First-principles data

ordered HgTe0.75S0.25 (space group P-43m)
functional: DFT (LDA)
remark: doubtful: it includes the strain energy of another functional's geometry
energy of mixing ΔE_mix (reference states: HgTe and HgS, both in space group F-43m): 22.61 meV per atom